First-principles data

## trigonal Pb2Bi2Te2Se2S in P-3m1
HSE06 with spin-orbit coupling results
E_g (HSE06+SOC): 0.40 eV
signed inversion gap at the HSE06 level (positive if normal, negative if inverted): -0.40 eV
HSE06 topologically non-trivial gap: 0.40 eV

## cubic Ba2GaTaO6 in Fm-3m
MACE-MPA-0 (machine-learned potential) results
lowest ω_opt(Γ) (< 0 if imaginary): 124.4 cm^-1

## hexagonal Mn4ZnGeN2 in P-6m2
hybrid DFT (HSE06) results
calculated VBM–CBM gap: 0.00 eV

## orthorhombic Ca2Ni3 in Immm
DFT (r2SCAN) results
ω_p: 3.26 eV
root-mean-square Fermi velocity: 3.55 ×10⁵ m/s
ρλ: 17.6 ×10⁻¹⁶ Ω m²
lowest free-carrier plasma energy: 2.59 eV
plasma frequency along the direction where it is highest: 3.76 eV
electrical resistivity times electron mean free path (ρ·λ) for transport along the best axis: 12.8 ×10⁻¹⁶ Ω m²

## monoclinic NiGa2MoO6 in C2/c
r2SCAN+U shifted to the HSE06 gap results
n (λ = 589 nm, E at 25° to a): 2.10
refractive index at 589 nm in a direction 20° from the b axis: 2.12
index of refraction at 589 nm for light polarized 25° from the c-axis: 2.36

## Al(NH3)2Br3 in C2/m
r2SCAN+rVV10 shifted to the HSE06 gap results
index of refraction at 589 nm for light polarized 7° from the c-axis: 1.72
refractive index n for 589 nm light polarised nearly normal to the b–c plane: 1.84
n (E ∥ b, λ = 589 nm): 1.86

## Th3P4-type Ce3S4
DFT (r2SCAN) results
average Bader volume per Ce atom: 20.1 Å^3
average Bader volume per S atom: 25.8 Å^3

## cubic BAs in F-43m, Be on B's site next to Be on B's site
hybrid DFT (HSE06) results
complex binding energy for E_F at the VBM (isolated defects minus complex): 0.15 eV
complex binding energy for E_F at midgap (isolated defects minus complex): -0.44 eV
complex binding energy for E_F at the CBM (isolated defects minus complex): -0.44 eV
complex binding energy for neutral defects (isolated defects minus complex): 0.15 eV

## monoclinic Ba2HfSe4 in P2_1/m, Zr dopant on a Hf site (Zr_Hf), substituted fraction x = 1/4
hybrid DFT (HSE06) results
remark: doubtful: it includes the strain energy of another functional's geometry
substitution energy E_sub: -0.04 eV

## hexagonal La3HfBi5 in P6_3/mcm
r2SCAN+rVV10 results
shear modulus μ: 32.7 GPa
modulus of elasticity: 83.1 GPa
Poisson's ratio: 0.27
crystal density: 10 g/cm3
bulk modulus: 60.6 GPa
universal anisotropy factor A_U: 0.07

## trigonal TiAgAl3 in P3m1, at the lattice parameters of TiCuAl3
optB88-vdW results
average DOS within approximately ±0.2 eV of the Fermi level: 0.585 states/eV per atom

## trigonal ThPo2 in P-3m1
r2SCAN+rVV10 results
shortest Th–Po bond length: 3.23 angstrom

## cubic Sc4Os7Ge6 in Im-3m
DFT (r2SCAN) results
real part of the dielectric function at 633 nm: 7.7
imaginary part of the dielectric constant at a wavelength of 633 nm: 20

## tetragonal ordered Hg0.5Zn0.5S in P-4m2, Er dopant on a Hg site (Er_Hg)
r2SCAN with HSE06 band edges results
remark: 4f levels left out
donor level (+1/0) above E_v: 1.53 eV
donor level (+1/0) below E_c: 0.01 eV

## orthorhombic ordered Nb0.5Ta0.5Mo2 in Cmmm
SevenNet-l3i5 (machine-learned potential) results
remark: without LO-TO splitting
highest optical phonon frequency at Γ: 216 cm^-1

## LuAlO3 in Imma
DFT (r2SCAN) results
B_0: 211 GPa